Simulation summary

trigonal TiZrCl6 (space group No. 162) by optB88-vdW -> unit cell volume 199.4 Å³, number of formula units Z 1, volume per atom 24.93 Å³
monoclinic GaAgP2Se4S2 (space group No. 5) by r2SCAN+D3(BJ) -> unit cell volume (Z = 2) 450.7 Å³
Ga2Al3Sb5 (space group I-4m2) by DFT (r2SCAN) -> unit cell volume 584.4 Å³, number of formula units Z 2, volume per atom 29.22 Å³
rhombohedral Hg6S5Se (space group No. 160) by DFT (PBEsol) -> unit cell volume (hexagonal axes, Z = 3) 933.0 Å³
hexagonal GaTa2B (space group No. 194) by DFT (LDA) -> unit cell volume (8 atoms) 114.5 Å³
hexagonal BaKSb (space group No. 194) by DFT (PBEsol) -> unit cell volume (6 atoms) 224.4 Å³
Ga4CO4 (space group I-4) by HISS -> unit cell volume 229.6 Å³, number of atoms in the cell 18, volume per atom 12.76 Å³
CoSbTe (space group P21/c) by DFT (PBEsol) -> unit cell volume 243.1 Å³, number of formula units Z 4
KBiHf2O6 (space group I-42m) by DFT (r2SCAN) -> unit cell volume (Z = 2) 270.0 Å³
orthorhombic FeMnB2 (space group No. 26) by MACE-MPA-0 (machine-learned potential) -> unit cell volume 62.90 Å³, number of formula units Z 2
orthorhombic Ni2Sc2Ge (space group No. 71) by DFT (r2SCAN) -> unit cell volume 156.4 Å³, number of formula units Z 2, volume per atom 15.64 Å³
trigonal AlGa3N4 (space group No. 156) by DFT (PBE) -> unit cell volume 92.73 Å³, number of formula units Z 1, volume per atom 11.59 Å³
tetragonal SnAu3Pd4 (space group No. 139) by PET-OMAD-S (machine-learned potential) -> unit cell volume (Z = 2) 256.1 Å³, volume per atom 16.01 Å³
tetragonal Y3Si2F (space group No. 115) by PET-MAD-S 1.6 (machine-learned potential) -> unit cell volume (Z = 1) 141.9 Å³, volume per atom 23.65 Å³
alpha-silver orthovanadate by LAK -> unit cell volume 497.3 Å³, number of formula units Z 4, volume per atom 15.54 Å³
cubic calcium indate (space group No. 227) by DFT (r2SCAN) -> unit cell volume 798.6 Å³, number of atoms in the cell 56
orthorhombic Os2PbO6 (space group No. 62) by DFT (r2SCAN) -> unit cell volume 456.8 Å³, number of formula units Z 4, volume per atom 12.69 Å³
Ni3GeTe2 (space group P63/mmc) by DFT (LDA) -> unit cell volume (Z = 2) 207.6 Å³
triclinic VCsAsPS7 (space group No. 1) by DFT (PBEsol) -> unit cell volume 279.1 Å³, number of formula units Z 1, volume per atom 25.37 Å³
monoclinic SnCu4GeS6 (space group No. 8) by DFT (PBEsol) -> unit cell volume 449.4 Å³, number of formula units Z 2
CaVNiAs2 (space group I-4m2) by MACE-MPA-0 (machine-learned potential) -> unit cell volume 183.0 Å³, number of formula units Z 2
sphalerite (zinc sulfide) by MACE-MPA-0+D3(BJ) (machine-learned potential) -> unit cell volume (8 atoms) 155.9 Å³, volume per atom 19.49 Å³
monoclinic Sn2GeC (space group No. 12) by PET-OMAD-S (machine-learned potential) -> unit cell volume 345.1 Å³, number of formula units Z 4
hexagonal terbium monotelluride (space group No. 194) by DFT (r2SCAN) -> unit cell volume 119.0 Å³, number of formula units Z 2